Simulation summary

Crystal; Symmetry; Functional; Remark; Result
GaTaO4; F-43m; PBEsol; -; "volume of the unit cell 600.7 Å³; number of atoms in the cell 24"
B1 PbTe; -; PBEsol; -; unit cell volume (8 atoms) 267.5 Å³
ZrAg2Cs2Se4; P1, No. 1; r2SCAN; -; "volume of the conventional unit cell 605.5 Å³; number of formula units Z 2; volume per atom 33.64 Å³"
CrGeF6; R-3, No. 148; HISS; -; unit cell volume (hexagonal axes, 24 atoms) 326.7 Å³
SnO2; I-42d, No. 122; HSE06; -; cell volume V (Z = 4) 279.3 Å³
Au3AgNa4Te2Se2; Fmm2, No. 42; r2SCAN; -; "cell volume (48 atoms) 1123 Å³; volume per atom 23.39 Å³"
Ta2Zr3C5; R-3m, No. 166; r2SCAN; -; "volume of the conventional unit cell (hexagonal axes, 30 atoms) 365.7 Å³; volume per atom 12.19 Å³"
Al5AuV6; Immm, No. 71; r2SCAN; -; "volume of the unit cell 354.0 Å³; number of atoms in the cell 24; volume per atom 14.75 Å³"
Zn3MgBa4Ge4; Imm2, No. 44; SevenNet-0 (machine-learned potential); -; "unit-cell volume (24 atoms) 701.5 Å³; volume per atom 29.23 Å³"
SnSi2CO8; C2, No. 5; LDA; -; unit cell volume (Z = 2) 271.1 Å³
HfFe5B2; Immm; PBEsol; -; "volume of the unit cell (16 atoms) 170.7 Å³; volume per atom 10.67 Å³"
NaBi; P4/mmm; vdW-DF2; -; "cell volume 62.95 Å³; number of formula units Z 1"
YSeF; C2/m; SCAN+rVV10; -; "unit cell volume 251.6 Å³; number of formula units Z 4"
hexagonal Ta2N; P-31m, No. 162; r2SCAN; -; "cell volume V 119.4 Å³; number of atoms in the cell 9"
ScTaO4; I41md; PBEsol; -; cell volume (24 atoms) 282.5 Å³
Cs2MgC2O6; R-3m; HSE06; -; "cell volume (hexagonal axes) 556.5 Å³; number of formula units Z 3"
Al2Nb5C3; R-3m, No. 166; SevenNet-l3i5 (machine-learned potential); -; "volume of the unit cell (hexagonal axes) 424.2 Å³; number of atoms in the cell 30"
Cd3ZnS4; Cm; r2SCAN; -; "volume of the conventional unit cell 382.2 Å³; number of atoms in the cell 16"
SiC; P-3m1, No. 164; GFN1-xTB (tight binding); doubtful: it relaxed to a cell whose proportions differ from the given one's by over 8%; "cell volume 141.1 Å³; number of formula units Z 6"
LaRb3Cl6; C2/m, No. 12; PBEsol; -; cell volume (20 atoms) 726.1 Å³
MnZn4Te5; Cm, No. 8; r2SCAN+rVV10; -; "conventional cell volume (20 atoms) 573.2 Å³; volume per atom 28.66 Å³"
PdS6Br2; P21/c, No. 14; vdW-DF-cx; -; "unit cell volume 521.3 Å³; number of formula units Z 2"
GaHgBr4; P-1, No. 2; rVV10; -; "cell volume 375.0 Å³; number of atoms in the cell 12"
Co3K2CsSe6; C2/m, No. 12; HSE06; -; "cell volume (24 atoms) 530.9 Å³; volume per atom 22.12 Å³"
Ga6AsSb5; Cm; PBEsol; -; "unit cell volume 661.5 Å³; number of formula units Z 2; volume per atom 27.56 Å³"
CoMg3In; P4/mmm; r2SCAN; -; cell volume (5 atoms) 110.8 Å³
LuNaTe2; R-3m, No. 166; MS0; -; unit cell volume (hexagonal axes, Z = 3) 365.5 Å³
TlCu2Se2; I4/mmm, No. 139; r2SCAN; -; "unit cell volume 212.9 Å³; number of atoms in the cell 10"
GaCdHg2Mg4; I4/mcm, No. 140; r2SCAN; -; "cell volume 664.6 Å³; number of formula units Z 4"
WGe2; I4/mmm, No. 139; MACE-MPA-0 (machine-learned potential); -; volume of the unit cell (6 atoms) 92.92 Å³
Mn6ScGe6; P6/mmm, No. 191; PBE; -; unit-cell volume (13 atoms) 184.2 Å³
Si2As; R-3, No. 148; HSE06+D3; -; "unit cell volume (hexagonal axes) 1088 Å³; number of formula units Z 18"